{"formula": "Fe2Co3Ga", "sg": "P-3m1", "xc": "HSE06 hybrid DFT", "net magnetic moment μ [Bohr magnetons per atom]": 1.70}
{"formula": "CoMn3N4", "sg": "I4/mmm", "xc": "r2SCAN meta-GGA", "crystallographic density Dx [g cm⁻³]": 6.61, "cohesion energy [eV per atom]": 4.58, "D(EF) [per eV per atom]": 0.279}
{"formula": "Ba7Sr8NiO16", "sg": "C2/m", "case": "(010) surface", "xc": "r2SCAN meta-GGA", "γ_surf [J m⁻²]": 0.87}
{"formula": "Fe3Co2", "sg": "R-3m", "xc": "r2SCAN meta-GGA", "d(log moment)/d(log volume)": 0.42, "K [GPa]": 195}
{"formula": "SrLa12Co6", "sg": "Im-3", "xc": "r2SCAN meta-GGA", "average QTAIM atomic volume of Sr [Å3]": 30.2, "average QTAIM atomic volume of La [Å3]": 32.0, "average QTAIM atomic volume of Co [Å3]": 23.2}
{"formula": "γ-TeO2", "case": "Al_Te", "xc": "r²SCAN with HSE06 band edges", "remark": "further charges may be stable", "(-/3-) level relative to the valence band maximum [eV]": 3.58, "(-/3-) level's depth below the conduction band minimum [eV]": 0.67}
{"formula": "Ca7SnN6", "sg": "Ibam", "xc": "r2SCAN meta-GGA", "number of 5s electrons per tin atom in filled states": 1.0, "occupied Sn 5s band centre relative to the VBM [eV]": -8.19, "number of 5p electrons per tin atom in filled states": 1.3, "occupied Sn 5p band centre relative to the VBM [eV]": -2.86, "number of 2p electrons per nitrogen atom in filled states": 4.7, "occupied N 2p band centre relative to the VBM [eV]": -1.09}
{"formula": "Ca2MgSb2", "sg": "Cmc21", "case": "at 600 K", "xc": "r²SCAN+rVV10", "lattice contribution to the thermal conductivity parallel to a [W/m·K]": 1.2, "κph ∥ b [W/m·K]": 0.75, "lattice thermal conductivity along the c axis [W/m·K]": 0.74}
{"formula": "EuCuSeF", "sg": "P4/nmm", "xc": "r2SCAN meta-GGA", "europium phonon band centre [cm-1]": 98, "copper phonon band centre [cm-1]": 88, "selenium phonon band centre [cm-1]": 139, "fluorine phonon band centre [cm-1]": 254}
{"formula": "CaGe2O5", "sg": "Pbam", "xc": "r²SCANh", "net magnetic moment μ [Bohr magnetons per atom]": 0.00}
{"formula": "CrCoIr2", "sg": "Pmm2", "xc": "r2SCAN meta-GGA", "magnitude of the spin contribution to the chromium magnetic moment in the presence of SOC [Bohr magnetons]": 2.23, "magnitude of the spin contribution to the cobalt magnetic moment in the presence of SOC [Bohr magnetons]": 1.87, "magnitude of the spin contribution to the iridium magnetic moment in the presence of SOC [Bohr magnetons]": 0.43, "net spin moment with SOC [μB per formula unit]": 0.27}
{"formula": "Y4Ni4Bi3Sb5", "sg": "P-4m2", "case": "121Sb Mössbauer spectroscopy", "xc": "r2SCAN meta-GGA", "average Mössbauer isomer shift (IS) referenced to InSb [mm/s]": 1.04}
{"formula": "CaLa4Y2", "sg": "R-3m", "xc": "r2SCAN meta-GGA", "remark": "metallic, and in good metals electrons carry most of the heat", "Pugh's ratio B/G": 1.42, "speed of longitudinal sound waves [km/s]": 3.17, "transverse acoustic velocity [km/s]": 1.91, "mean sound velocity vm [km/s]": 2.12, "TD [K]": 188, "κph,min [W/m·K]": 0.35}
{"formula": "CaTiS3", "sg": "Pnma", "xc": "r2SCAN meta-GGA", "r2SCAN-calculated gap in the absence of spin-orbit effects [eV]": 0.54}
{"formula": "HfZr2IrAu2Al3", "sg": "Amm2", "xc": "r2SCAN meta-GGA", "shear modulus [GPa]": 75.5, "modulus of elasticity [GPa]": 195, "Poisson ratio (ν)": 0.29, "crystallographic density Dx [g cm⁻³]": 10.5, "K [GPa]": 156, "elastic anisotropy (universal index)": 0.35}
{"formula": "Nb3Ni4As4", "sg": "Pm", "xc": "r2SCAN meta-GGA", "plasma frequency ωp [eV]": 1.92, "RMS Fermi velocity [×10⁵ m/s]": 1.85, "λ × ρ0 [×10⁻¹⁶ Ω m²]": 26.6, "minimum plasma frequency [eV]": 1.88, "max. plasma freq. [eV]": 1.98, "ρλ product along the best axis [×10⁻¹⁶ Ω m²]": 23.9}
{"formula": "H2BOF3", "sg": "P21/c", "xc": "r²SCAN+rVV10", "Pugh's ratio B/G": 1.34, "speed of longitudinal sound waves [km/s]": 3.87, "transverse acoustic velocity [km/s]": 2.37, "mean sound velocity vm [km/s]": 2.61, "TD [K]": 371, "κph,min [W/m·K]": 1.1}
{"formula": "ICl3", "sg": "P21/c", "case": "V_Cl, 4e site (0.29, 0.08, 0.32)", "xc": "r²SCAN+rVV10 with HSE06 band edges", "(+/0) level relative to the valence band maximum [eV]": 0.81, "(+/0) level's depth below the conduction band minimum [eV]": 2.08, "(0/-) level relative to the valence band maximum [eV]": 1.57, "(0/-) level's depth below the conduction band minimum [eV]": 1.32}
{"formula": "CaCuV2O7", "sg": "P2/c", "xc": "r²SCAN+U", "Néel temperature TN [K]": 1.7, "TMF [K]": 12, "paramagnetic Curie temperature θp [K]": -5.0, "bandwidth of spin-wave excitations [meV]": 6.5, "maximum magnon velocity [km/s]": 1.3, "spin-wave velocity along the slowest direction [km/s]": 0.11}
{"formula": "Ba2Ag2SeTeH2", "sg": "P4mm", "case": "cell parameters taken from Ba2Ag2SeTeF2", "xc": "HSE06 hybrid DFT", "remark": "without LO-TO splitting", "highest-frequency Γ mode without LO–TO splitting [cm-1]": 801}
{"formula": "Bi12GeO20", "sg": "I23", "expt.": "C11 128 GPa (single crystal, constant electric field), C12 30.5 GPa (single crystal, constant electric field), C44 25.5 GPa (single crystal, constant electric field)", "xc": "r2SCAN meta-GGA", "elastic stiffness C11 [GPa]": 129, "elastic stiffness C12 [GPa]": 29.7, "elastic stiffness C44 [GPa]": 25.3}
{"formula": "AcPaNi2Si2", "sg": "P-3m1", "xc": "r2SCAN meta-GGA", "total DOS at the Fermi energy calculated with SOC [per eV per atom]": 0.32}
{"formula": "TlAlSe2", "sg": "I4/mcm", "xc": "HSE06 + spin-orbit coupling", "undoped conductivity σ divided by scattering time τ at 600 K [×10¹⁸ per Ω m s]": 0.0023, "undoped conductivity σ divided by scattering time τ at 900 K [×10¹⁸ per Ω m s]": 0.052}
{"formula": "Be4HgS5", "sg": "R3m", "xc": "r2SCAN meta-GGA", "formation enthalpy [eV per atom]": -0.94}
{"formula": "zinc-blende BAs", "case": "Al_i migration, +3 charge state", "xc": "RPA+ on HSE06's orbitals", "remark": "this method missed its lab check", "migration energy barrier for 3D percolation [eV]": 2.07}
{"formula": "LiHoSn", "sg": "P63mc", "xc": "r2SCAN meta-GGA", "unscreened plasma energy of the conduction electrons [eV]": 1.89, "lowest bare plasma energy over all polarisations [eV]": 1.70, "lowest-energy plasmon [eV]": 13.42, "solar absorptivity of the opaque material [%]": 53, "visible transmittance T_vis at a film thickness of 10 nm [%]": 28, "hyperbolic spectral bandwidth Δ(ħω) [eV]": 0.00}
{"formula": "Al8As5Sb3", "sg": "R3m", "xc": "PET-OMAD-S (machine-learned potential)", "lowest ω_opt(Γ) (< 0 if imaginary) [cm-1]": 30.38, "directionally averaged lattice thermal conductivity κL at 300 K [W/m·K]": 22.85, "phonon thermal conductivity perpendicular to the c-axis at 300 K [W/m·K]": 27.29, "κL,c(300 K) [W/m·K]": 13.96, "average lattice thermal conductivity of the isotopically pure crystal at 300 K [W/m·K]": 23.02}
{"formula": "VFeCo4Ga2", "sg": "P4/mmm", "xc": "r2SCAN meta-GGA", "compression modulus [GPa]": 194}
{"formula": "Co16PtSi15", "sg": "Fm-3m", "xc": "r2SCAN meta-GGA", "largest atomic magnetic moment [Bohr magnetons]": 0.90, "magnetization [T]": 0.44, "magnitude of the spin polarisation of the Fermi-level density of states [%]": 26}
{"formula": "CsNaHfO3", "sg": "Cmcm", "case": "at 600 K", "xc": "r2SCAN meta-GGA", "κ-weighted median phonon group velocity for transport along the least conductive direction [km/s]": 1.6, "median lifetime of heat-carrying phonons along the direction of lowest thermal conductivity [ps]": 7.5}
{"formula": "MnTaSe4", "sg": "C2/m", "xc": "r²SCAN+rVV10", "magnetization [T]": 0.34, "spin polarisation at the Fermi level [%]": 57}
{"formula": "MgAu2O3", "sg": "P6322", "xc": "r2SCAN meta-GGA", "shear modulus [GPa]": 48, "modulus of elasticity [GPa]": 130}